First-principles data

At the r2SCAN with HSE06 band edges level, an oxygen dopant on a fluorine site in FPSrZn (space group P4/nmm) (in the growth regime where the defect forms most readily) shows a formation energy with Fermi level in mid gap of 0.77 eV.
According to r2SCAN with HSE06 band edges, an antimony-on-bismuth antisite in kyawthuite (BiO₄Sb) (in the growth regime where the defect forms most readily) has a formation energy with Fermi level in mid gap of -0.04 eV.